{"compound": "triclinic SrZnCr(PO4)2", "space_group": "P-1, no. 2", "method": "r2SCAN+U", "average Bader charge of Sr [e]": 1.71, "average Bader charge of Zn [e]": 1.41, "average Bader charge of Cr [e]": 1.51, "average Bader charge of P [e]": 3.87, "average Bader charge of O [e]": -1.54}
{"compound": "ScVP", "space_group": "P4/nmm", "method": "r²SCAN", "average Bader charge of Sc [e]": 1.41, "average Bader charge of V [e]": 0.64, "average Bader charge of P [e]": -2.05}
{"compound": "defect-spinel Al2S3", "method": "r²SCAN", "average Bader charge of Al [e]": 2.36, "average Bader charge of S [e]": -1.58}
{"compound": "tetragonal MgZr2Co3", "space_group": "P4/mmm, no. 123", "method": "r²SCAN", "average Bader charge of Mg [e]": 1.54, "average Bader charge of Zr [e]": 1.32, "average Bader charge of Co [e]": -1.39}
{"compound": "orthorhombic Ti6NbBi", "space_group": "Amm2, no. 38", "method": "r²SCAN", "average Bader charge of Ti [e]": 0.44, "average Bader charge of Nb [e]": -1.15, "average Bader charge of Bi [e]": -1.51}
{"compound": "triclinic Ag2TaV2S6", "space_group": "P-1, no. 2", "method": "r²SCAN", "average Bader charge of Ag [e]": 0.46, "average Bader charge of Ta [e]": 2.19, "average Bader charge of V [e]": 1.46, "average Bader charge of S [e]": -1.01}
{"compound": "trigonal CsRbPaBr6", "space_group": "P-31c, no. 163", "method": "r2SCAN+rVV10", "average Bader charge of Cs [e]": 0.87, "average Bader charge of Rb [e]": 0.87, "average Bader charge of Pa [e]": 2.33, "average Bader charge of Br [e]": -0.68}
{"compound": "monoclinic LaPt3Ga6", "space_group": "P2_1/m, no. 11", "method": "r²SCAN", "average Bader charge of La [e]": 1.54, "average Bader charge of Pt [e]": -1.34, "average Bader charge of Ga [e]": 0.41}